Calculated properties

VSb4O12 (P1) was studied in r2SCAN+U, where its bulk over shear modulus equals 1.57, its longitudinal sound speed equals 6.19 km/s, its transverse sound speed equals 3.63 km/s, its mean sound speed equals 4.03 km/s, its Debye temperature equals 524 K and its minimum lattice thermal conductivity equals 1.4 W/(m K).
ScTiSn (P4/nmm) was studied in r²SCAN (remark: metallic, and in good metals electrons carry most of the heat), where its bulk over shear modulus equals 2.10, its longitudinal sound speed equals 5.14 km/s, its transverse sound speed equals 2.77 km/s, its mean sound speed equals 3.10 km/s, its Debye temperature equals 331 K and its minimum lattice thermal conductivity equals 0.77 W/(m K).